DFT results

[DFT (r2SCAN)] YCoZn (space group Pnma): total spin moment = 0.00 μB per formula unit
[r2SCANh] CaTa2O6 (space group R3): total spin moment = 0.00 μB per formula unit
[DFT (PBEsol)] rock-salt TbAs (remark: other calculations of this phase find no net moment): total spin moment = 5.97 μB per formula unit
[r2SCAN+rVV10] Cs2CuPdCl5 (space group P4/mmm): total spin moment = 0.00 μB per formula unit
[r2SCAN+rVV10] Ca3ZrO5 (space group I4/mcm): total spin moment = 0.00 μB per formula unit
[DFT (r2SCAN)] MnFeB2 (space group Pmc21): total spin moment = 4.37 μB per formula unit
[B1WC] Cs2NaFeCl6 double perovskite (space group Fm-3m) (remark: other calculations of this phase find no net moment): total spin moment = 5.0 μB per formula unit
[PBE+U] Mn3Al2Si3O12 garnet (remark: in its own antiferromagnetic order): total spin moment = 0.00 μB per formula unit
[r2SCAN+U] Lu2CuO4 (space group I4/mmm): total spin moment = 0.00 μB per formula unit
[DFT (r2SCAN)] SrRhAl (space group I4/mmm): total spin moment = 0.00 μB per formula unit
[DFT (r2SCAN)] Mn2Co4SnSb (space group R-3m) (remark: another spin order may be lower): total spin moment = 11.00 μB per formula unit
[DFT (PBEsol)] HoCo2Ge2 (space group I4/mmm) (remark: 4f moments left out): total spin moment = 0.00 μB per formula unit